DFT results

PBEsol+DMFT gives delta′-NbN [P63/mmc] (at 1.5 GPa) a Sommerfeld coefficient γ of 1.526 mJ/(mol K²). In experiments on NbN (phase not stated) at ambient pressure, the Sommerfeld coefficient is 2.6 mJ/(mol K²) (low-temperature specific heat).